Pd6BiTe (#123) by r2SCAN meta-GGA => K_0 140 GPa
PbFCl-type lead fluoroiodide, positive charge carriers (holes) by HSE06 + SOC => thermoelectric power (TEP) at 900 K with doping of 1e+18 per cubic centimetre 754 uV/K, thermoelectric power (TEP) at 900 K with doping of 1e+19 per cubic centimetre 556 uV/K, thermoelectric power (TEP) at 900 K with doping of 1e+20 per cubic centimetre 362 uV/K, thermoelectric power (TEP) at 900 K with doping of 1e+21 per cubic centimetre 190 uV/K
Y2Pd2Pt4B (#139) by r2SCAN meta-GGA => average interband contribution to Im(ε) in the 800–2500 nm range 31
HfTiO4 (P-1), N on O's site, site 2i at 0.22 0.08 0.88, in the growth that favours it most by r2SCAN with HSE06 band edges (remark: further charges may be stable) => defect formation enthalpy with the Fermi energy at midgap 2.23 eV
MgZn3O4 (#8) by r2SCAN shifted to the HSE06 gap => lowest photon energy with direct absorption coefficient α_dir ≥ 1 μm⁻¹ 3.11 eV, calculated optical absorption onset relative to E_g 0.03 eV, lowest photon energy with direct absorption coefficient α_dir ≥ 10 μm⁻¹ 3.85 eV, direct optical absorption coefficient α at λ = 589 nm 0.00 per μm, η_max of an ideal 0.5 μm thick solar cell (direct transitions only) 3.4 %
Cu3Au-type Pt3Sn, under +3.6% shear between [110] and [001] by HISS => calculated band gap 0.00 eV
GaAl2InPAs3 (#6) by MS2 => average volume per atom 23.5 A^3/atom
I-gold monobromide by r2SCAN + SOC => SOC-induced valence-band spin splitting 0.00 meV, coefficient α of the SOC-induced valence-band spin splitting 0.00 eV Å, CB spin splitting 0.00 meV, coefficient α of the linear-in-k spin splitting in the conduction band 0.00 eV Å
Rb2Cd2Te2Se (#12) by r2SCAN+rVV10 => E above hull 20 meV/atom, cohesive energy per atom 2.66 eV per atom, crystal density 4.84 g/cc, formation energy per atom including spin-orbit coupling -0.939 eV per atom
Ti3WMo2B4 (#38) by r2SCAN meta-GGA => free-carrier plasma energy without interband screening 3.91 eV, unscreened plasma energy (minimum over polarisation directions) 3.04 eV, lowest plasmon energy ħω_pl 22.87 eV, percentage of solar radiation absorbed by an opaque slab 44 %, T_lum (film thickness 10 nm) 18 %, hyperbolic spectral bandwidth Δ(ħω) 0.00 eV
Sr2Pd3AuSb4 (#115) by r2SCAN meta-GGA => avg. Bader charge (Sr) 1.45 e, avg. Bader charge (Pd) -0.67 e, avg. Bader charge (Au) -0.71 e, avg. Bader charge (Sb) -0.05 e
Pt3In8Ga (#221) by r2SCAN meta-GGA => heat of formation -0.48 eV per atom